Simulation summary

With DFT-LDA, we obtain for AlBAs2 in P-3m1, No. 164 a unit-cell volume of 123.1 Å³ and a number of atoms in the cell of 8.
With PET-OMAD-S (machine-learned potential), we obtain for AlB2-type CaGa2 (remark: doubtful: it relaxed to a cell whose proportions differ from the given one's by over 8%) a unit-cell volume of 64.24 Å³, a number of formula units Z of 1 and a volume per atom of 21.41 Å³.
Calculations on ZnCuAl4O8 in F-43m, No. 216 with SevenNet-0 (machine-learned potential) yield a unit-cell volume of 546.9 Å³ and a number of atoms in the cell of 56.
Calculations on MgGeTeO6 in P-31c, No. 163 with r2SCAN+rVV10 yield a unit-cell volume (Z = 2) of 192.4 Å³.